compound; symmetry; functional; result; experiment
RbNiP; P4/nmm, No. 129; r2SCAN+rVV10; "energy above the hull (EAH) 25 meV/atom; cohesive energy per atom 3.58 eV per atom; density of states at the Fermi level 0.67 per eV per atom; band-structure Sommerfeld coefficient γ_band 4.77 mJ/(mol K²); theoretical density 3.52 g/cc"; -
PtCuAl4; P4/mmm, No. 123; r2SCAN; "energy above the hull (EAH) 4 meV/atom; cohesive energy per atom 4.58 eV per atom; density of states at the Fermi level 0.35 per eV per atom; band-structure Sommerfeld coefficient γ_band 4.86 mJ/(mol K²); theoretical density 6.15 g/cc; SOC-corrected formation energy -0.584 eV per atom"; -
CaPt4Bi; F-43m, No. 216; r2SCAN; "energy above the hull (EAH) 82 meV/atom; cohesive energy per atom 5.07 eV per atom; density of states at the Fermi level 0.79 per eV per atom; band-structure Sommerfeld coefficient γ_band 11.16 mJ/(mol K²); theoretical density 15.16 g/cc; SOC-corrected formation energy -0.497 eV per atom"; -
CaNi5Al7; Imm2, No. 44; r2SCAN; "energy above the hull (EAH) 81 meV/atom; cohesive energy per atom 4.41 eV per atom; density of states at the Fermi level 0.49 per eV per atom; band-structure Sommerfeld coefficient γ_band 14.8 mJ/(mol K²); theoretical density 4.82 g/cc"; -
RbAu2Tl2; C2/m, No. 12; r2SCAN; "energy above the hull (EAH) 0.0 meV/atom; cohesive energy per atom 2.57 eV per atom; density of states at the Fermi level 0.40 per eV per atom; band-structure Sommerfeld coefficient γ_band 4.65 mJ/(mol K²); theoretical density 9.89 g/cc; SOC-corrected formation energy -0.206 eV per atom"; -
SrCa7Mn6Ti2O20; P1, No. 1; r2SCAN+U; "energy above the hull (EAH) 99 meV/atom; density of states at the Fermi level 0.04 per eV per atom; band-structure Sommerfeld coefficient γ_band 3.6 mJ/(mol K²); theoretical density 3.96 g/cc"; -
Rh3Ga16; Ccce; r2SCAN; "energy above the hull (EAH) 1 meV/atom; cohesive energy per atom 3.55 eV per atom; density of states at the Fermi level 0.21 per eV per atom; band-structure Sommerfeld coefficient γ_band 9.3 mJ/(mol K²); theoretical density 7.46 g/cc"; -
Rb10Au4Se; R-3m, No. 166; r2SCAN; "energy above the hull (EAH) 45 meV/atom; cohesive energy per atom 1.97 eV per atom; density of states at the Fermi level 0.60 per eV per atom; band-structure Sommerfeld coefficient γ_band 21.1 mJ/(mol K²); theoretical density 4.07 g/cc; SOC-corrected formation energy -0.365 eV per atom"; -
FeNiP; I-4m2; r2SCAN; "energy above the hull (EAH) 50 meV/atom; cohesive energy per atom 4.62 eV per atom; density of states at the Fermi level 0.45 per eV per atom; band-structure Sommerfeld coefficient γ_band 3.21 mJ/(mol K²); theoretical density 6.66 g/cc"; -
Ti12Sn3Sb; Pmmm; r2SCAN; "energy above the hull (EAH) 2 meV/atom; cohesive energy per atom 4.65 eV per atom; density of states at the Fermi level 0.79 per eV per atom; band-structure Sommerfeld coefficient γ_band 29.8 mJ/(mol K²); theoretical density 6.00 g/cc; SOC-corrected formation energy -0.366 eV per atom"; -
Li3MnCr2Se6; C2/m, No. 12; r2SCAN; "energy above the hull (EAH) 25 meV/atom; cohesive energy per atom 3.57 eV per atom; density of states at the Fermi level 0.34 per eV per atom; band-structure Sommerfeld coefficient γ_band 9.6 mJ/(mol K²); theoretical density 4.84 g/cc"; -
HfTiNb14; Cmmm, No. 65; r2SCAN; "energy above the hull (EAH) 29 meV/atom; cohesive energy per atom 6.29 eV per atom; density of states at the Fermi level 1.46 per eV per atom; band-structure Sommerfeld coefficient γ_band 54.9 mJ/(mol K²); theoretical density 8.71 g/cc; SOC-corrected formation energy 0.027 eV per atom"; -
Ra2EuMoO6; Fm-3m, No. 225; r2SCAN; "energy above the hull (EAH) 0.0 meV/atom; cohesive energy per atom 5.65 eV per atom; density of states at the Fermi level 0.31 per eV per atom; band-structure Sommerfeld coefficient γ_band 7.2 mJ/(mol K²); theoretical density 8.31 g/cc; SOC-corrected formation energy -2.870 eV per atom"; -
LaCo2BC; Cmcm, No. 63; r2SCAN; "energy above the hull (EAH) 367 meV/atom; cohesive energy per atom 5.41 eV per atom; density of states at the Fermi level 0.60 per eV per atom; band-structure Sommerfeld coefficient γ_band 7.10 mJ/(mol K²); theoretical density 7.24 g/cc"; -
B2 MnNi; Pm-3m; r2SCAN; "energy above the hull (EAH) 0.0 meV/atom; cohesive energy per atom 4.23 eV per atom; density of states at the Fermi level 0.51 per eV per atom; band-structure Sommerfeld coefficient γ_band 2.38 mJ/(mol K²); theoretical density 7.57 g/cc"; MnNi (L1_0, P4/mmm): Sommerfeld coefficient = 0.62 mJ/(mol K²) (low-temperature specific heat)
Rb2AgU3Se8; Cm, No. 8; r2SCAN+rVV10; "energy above the hull (EAH) 68 meV/atom; cohesive energy per atom 4.51 eV per atom; density of states at the Fermi level 0.14 per eV per atom; band-structure Sommerfeld coefficient γ_band 4.8 mJ/(mol K²); theoretical density 5.70 g/cc; SOC-corrected formation energy -1.342 eV per atom"; -
Ag3InBr2Cl6; C2/m; r2SCAN+rVV10; "energy above the hull (EAH) 30 meV/atom; cohesive energy per atom 2.72 eV per atom; density of states at the Fermi level 0.14 per eV per atom; band-structure Sommerfeld coefficient γ_band 4.0 mJ/(mol K²); theoretical density 4.61 g/cc"; -
Hf2FeGa; P4/mmm, No. 123; r2SCAN; "energy above the hull (EAH) 101 meV/atom; cohesive energy per atom 5.38 eV per atom; density of states at the Fermi level 0.43 per eV per atom; band-structure Sommerfeld coefficient γ_band 4.04 mJ/(mol K²); theoretical density 11.72 g/cc; SOC-corrected formation energy -0.331 eV per atom"; -
Ti2PdCu; Pmmm, No. 47; r2SCAN; "energy above the hull (EAH) 65 meV/atom; cohesive energy per atom 4.65 eV per atom; density of states at the Fermi level 0.70 per eV per atom; band-structure Sommerfeld coefficient γ_band 6.60 mJ/(mol K²); theoretical density 7.46 g/cc"; -
CuAg9; Cmmm; r2SCAN; "energy above the hull (EAH) 40 meV/atom; cohesive energy per atom 2.93 eV per atom; density of states at the Fermi level 0.28 per eV per atom; band-structure Sommerfeld coefficient γ_band 6.5 mJ/(mol K²); theoretical density 10.26 g/cc"; -
La3Mg2Al7; R-3m; r2SCAN; "energy above the hull (EAH) 13 meV/atom; cohesive energy per atom 3.78 eV per atom; density of states at the Fermi level 0.37 per eV per atom; band-structure Sommerfeld coefficient γ_band 10.3 mJ/(mol K²); theoretical density 4.11 g/cc"; -
Ti5S8; C2/m; r2SCAN; "energy above the hull (EAH) 2 meV/atom; cohesive energy per atom 5.23 eV per atom; density of states at the Fermi level 0.39 per eV per atom; band-structure Sommerfeld coefficient γ_band 12.1 mJ/(mol K²); theoretical density 3.49 g/cc"; -
CsCe2Se5; Cmcm; r2SCAN+rVV10; "energy above the hull (EAH) 11 meV/atom; cohesive energy per atom 4.63 eV per atom; density of states at the Fermi level 1.01 per eV per atom; band-structure Sommerfeld coefficient γ_band 19.12 mJ/(mol K²); theoretical density 5.25 g/cc"; -
Hf2Pt9Sb; P4/mmm, No. 123; r2SCAN; "energy above the hull (EAH) 45 meV/atom; cohesive energy per atom 6.35 eV per atom; density of states at the Fermi level 0.28 per eV per atom; band-structure Sommerfeld coefficient γ_band 8.0 mJ/(mol K²); theoretical density 18.97 g/cc; SOC-corrected formation energy -0.780 eV per atom"; -